DFT results

Formula & Space group & Case & Functional & Lowest zone-center optical phonon frequency (negative if imaginary) [1/cm] & Average lattice thermal conductivity at 300 K [W/(m K)] & κ$_{L}$ perpendicular to c at 300 K [W/(m K)] & Average lattice thermal conductivity of the isotopically pure crystal at 300 K [W/(m K)] \\
\hline
AlB$_{2}$N$_{3}$ & I$\bar{4}$m2 & -1% isotropic strain within the (100) plane & DFT-PBEsol & 331.0 & 207.6 & 240.5 & 222.0 \\